Calculated properties

At the r2SCAN level, Tb2Fe5Co12 in R-3m shows a volume of 12.9 Å3/atom.
According to r2SCAN, Hf2Zr3C5 in C2/m has an a-axis lattice constant of 10.98 Å, a b lattice parameter of 3.312 Å and a length of lattice vector c of 8.111 Å.
According to r2SCAN+U, the tetragonal La2MoO5 (100) surface in P4/m, No. 83 (top layer a half-occupied layer of O, then LaO2 and, on the other side, top layer a half-occupied layer of O, then La) has a surface energy γ̄ (mean of top and bottom surfaces) of 1.15 J/m² and an average isotropic surface stress (positive = tensile) of 0.0 N/m.
At the r2SCAN level, the (100) surface of La2Sb in Pnma (10.3 Å film) shows a surface energy σ of 0.93 J/m².
According to r2SCAN, Sr5(AsO4)3F apatite has a B/G ratio of 2.12, a longitudinal acoustic velocity of 5.23 km/s, a shear-wave speed c_s of 2.81 km/s, a mean sound velocity v_m of 3.14 km/s, a Debye characteristic temperature of 377 K and a minimum lattice thermal conductivity of 0.98 W/(m K).
According to r2SCAN+rVV10, AgCuZnGeTe4 in I-4 (at 300 K) has a cubic anharmonicity of the forces at classical thermal amplitudes as a percentage of the harmonic term of 23, a percentage contribution of four-phonon processes to the scattering of heat-carrying phonons of 19 and a tunnelling contribution as a percentage of thermal conductivity of 3.
At the r2SCAN+rVV10 level, triclinic Tl2HCl3 in P-1, No. 2 shows a volume of 27.8 Å3/atom.
At the r2SCAN+rVV10 level, monoclinic K3LaBi2S6 in C2/m, No. 12 shows a shortest Bi–S distance of 2.85 Å, a shortest La–S distance of 2.90 Å and a shortest K–S distance of 3.15 Å.
According to r2SCAN, amorphous In0.62Zn0.38O1.31 (remark: a learned potential made the glass) has a zero-frequency dielectric constant of 13.6.
According to rev-vdW-DF2, tetragonal KLiTe in P4/nmm, No. 129 has a total magnetic moment per atom of 0.00 μ_B/atom.
According to HSE06, Sc on Al's site next to Ti on Al's site in wurtzite AlN in P63mc has a binding energy E_b (> 0 is attractive) for Sc_Al× + Ti_Al• → (Sc_Al-Ti_Al)• of 0.07 eV, a binding energy E_b (> 0 is attractive) for Sc_Al× + Ti_Al× → (Sc_Al-Ti_Al)× of 0.09 eV and a binding energy E_b (> 0 is attractive) for Sc_Al× + Ti_Al′ → (Sc_Al-Ti_Al)′ of 0.25 eV.
According to r2SCAN, LaYIn2 in Pmmm has a 5s-projected electron count per In site in the occupied bands of 1.2, an occupied In 5s band centre relative to E_F of -5.60 eV, a 5p-projected electron count per In site in the occupied bands of 2.1 and an occupied In 5p band centre relative to E_F of -1.88 eV.
According to r2SCAN, orthorhombic MgPd4Ag in Cmmm, No. 65 has a DOS at E_F of 0.45 per eV per atom.
According to r2SCAN, tetragonal gadolinium vanadate (GdVO4) in I4_1/amd, No. 141 ((100)-plane biaxial strain: +1.5%) has a total magnetic moment per atom of 1.17 μ_B/atom.
According to HSE06, orthorhombic Cr4N in Cmmm, No. 65 (pressure: 5 GPa) has a lowest ω_opt(Γ) (< 0 if imaginary) of -188.3 1/cm.
At the r2SCAN+rVV10 level, monoclinic silver antimony selenide (AgSbSe2) in C2/c, No. 15 shows a second-order elastic constant C44 of 10.5 GPa, a second-order elastic constant C55 of 15.1 GPa, a second-order elastic constant C66 of 18.4 GPa, a second-order elastic constant C15 of -3.4 GPa, a second-order elastic constant C25 of -2.0 GPa and a second-order elastic constant C35 of 5.0 GPa.
At the r2SCAN + spin-orbit coupling level, monoclinic Na2MoS4 in P2_1/m, No. 11 shows a magnitude of the valence-band spin splitting of 0.00 meV, a valence-band spin-splitting coefficient α of 0.00 eV Å, a CB spin splitting of 0.00 meV and a spin-splitting strength α in the conduction band of 0.00 eV Å.
At the SevenNet-l3i5 (machine-learned potential) level, trigonal In3GaSb2 in P-3m1, No. 164 shows a ΔE_f of 0.01 eV/atom.
According to r2SCAN+U+rVV10, monoclinic Fe2ZrI8 in C2/m, No. 12 has a total magnetic moment per atom of 0.00 μ_B/atom.
At the r2SCAN+rVV10 with HSE06 band edges level, Ho on Th's site in Rb2SrThS4 in P2/m shows a number of unpaired spins in the +1 charge state (4f electrons not counted) of 0.00, a number of unpaired spins in the 0 charge state (4f electrons not counted) of 1 and a number of unpaired spins in the -1 charge state (4f electrons not counted) of 0.00.
According to r2SCAN, rhombohedral La3Ir7Cu2 in R-3m, No. 166 has a theoretical band gap of 0.00 eV.
According to r2SCAN, Mg4Au2Ga5 in P2/m has a mean Bader basin volume V_Bader of Mg of 6.3 Å3, a mean Bader basin volume V_Bader of Au of 27.8 Å3 and a mean Bader basin volume V_Bader of Ga of 24.1 Å3.
At the r2SCAN+U level, perovskite dysprosium cobaltite (absolute temperature 600 K) shows a frequency at 50% cumulative lattice thermal conductivity for 100 nm grains of 81 1/cm and a frequency at 90% cumulative lattice thermal conductivity for 100 nm grains of 312 1/cm.
According to r2SCAN, hexagonal BaMg3Rh2 in P6/mmm, No. 191 has a mean Bader basin volume V_Bader of Ba of 28.9 Å3, a mean Bader basin volume V_Bader of Mg of 8.3 Å3 and a mean Bader basin volume V_Bader of Rh of 39.3 Å3.
At the r2SCAN level, hexagonal Ti6NiSn2 in P-62m, No. 189 shows a shear modulus of 58.1 GPa, a Young's modulus of 150 GPa, a Poisson's ratio ν of 0.29, a density ρ of 6.11 g/cc, a bulk modulus B of 117 GPa and a universal anisotropy factor A_U of 0.42.
At the r2SCAN level, tetragonal AgInSiS4 in I-4, No. 82 (remark: signs depend on the cell's orientation) shows a nonlinear optical coefficient d31 of 24.3 pm/V and a nonlinear optical coefficient d14 of -14.6 pm/V.
At the r2SCAN level, tetragonal Fe4Ir15Pd in P4/mmm, No. 123 shows an avg. Bader charge (Fe) of 0.91 e, an avg. Bader charge (Ir) of -0.25 e and an avg. Bader charge (Pd) of 0.10 e.
According to r2SCAN, SrMgInSn2 in I-4m2 has a shear modulus of 9.3 GPa, a Young's modulus of 25.9 GPa, a Poisson's ratio ν of 0.40, a density ρ of 5.32 g/cc, a bulk modulus B of 41.7 GPa and a universal anisotropy factor A_U of 4.6.
At the MACE-MPA-0 (machine-learned potential) level, PuIr2Si2 in P4/nmm (+1.5% uniaxial strain along [110]) (remark: not the ground state) shows a volume of 17.1 Å3/atom.
According to r2SCAN+rVV10, Fe(110) on a Ge3N4(10-10) substrate (remark: this method failed a lab check: work of separation) has an ideal work of separation of 2.83 J/m².
According to r2SCAN+rVV10, C17H17N3O2S in P21 has an energy above the hull (EAH) of 281 meV/atom, a crystal binding energy relative to isolated atoms of 4.88 eV/atom and a density ρ of 1.34 g/cc.
At the HSE06 level, electrons trapped by the film itself in amorphous SiO2 (remark: this method missed its lab check; a learned potential made the glass; HSE06 spreads holes too much in silica) shows a standard deviation of the site distribution of vertical levels for the -1 to 0 transition, referenced to the valence band top of 0.79 eV and a standard deviation of the site distribution of vertical levels for the -2 to -1 transition, referenced to the valence band top of 0.75 eV.